Simulation summary

Task: estimate the r2SCAN meta-GGA result for recoil-free γ-ray resonance absorption by gadolinium-155 in cubic GdInF$_{6}$ [Fm$\bar{3}$m, #225].
Answer: isomer shift against a source in SmPd3 (Gd) 0.60 mm/s and quadrupole coupling (Gd) 0.00 mm/s

Task: estimate the r2SCAN meta-GGA result for the 155Gd Mössbauer spectrum of LaGdOs2P2O2 [P4mm].
Answer: isomer shift against a source in SmPd3 (Gd) 0.54 mm/s, quadrupole coupling (Gd) 5.03 mm/s, field gradient Vzz (Gd) 11.4 ×10²¹ V/m² and field gradient's asymmetry (Gd) 0.00

Task: estimate the r2SCAN meta-GGA result for recoil-free γ-ray resonance absorption by gadolinium-155 in orthorhombic Gd$_{2}$Mg$_{3}$Ni$_{2}$ [Cmmm, #65].
Answer: isomer shift against a source in SmPd3 (Gd) 0.13 mm/s, quadrupole coupling (Gd) 1.52 mm/s, field gradient Vzz (Gd) 3.46 ×10²¹ V/m² and field gradient's asymmetry (Gd) 0.55

Q: What does r2SCAN+rVV10 give for recoil-free γ-ray resonance absorption by gadolinium-155 in orthorhombic GdO(IO$_{3}$) [Pca2$_{1}$, #29]?
A: The isomer shift against a source in SmPd3 (Gd) is 0.54 mm/s, the quadrupole coupling (Gd) is 7.36 mm/s, the field gradient Vzz (Gd) is 16.7 ×10²¹ V/m² and the field gradient's asymmetry (Gd) is 0.30.

Task: estimate the r2SCAN meta-GGA result for recoil-free γ-ray resonance absorption by gadolinium-155 in tetragonal Gd$_{2}$Be$_{2}$GeO$_{7}$ [P$\bar{4}$2$_{1}$m, #113].
Answer: isomer shift against a source in SmPd3 (Gd) 0.57 mm/s, quadrupole coupling (Gd) -10.28 mm/s, field gradient Vzz (Gd) -23.4 ×10²¹ V/m² and field gradient's asymmetry (Gd) 0.01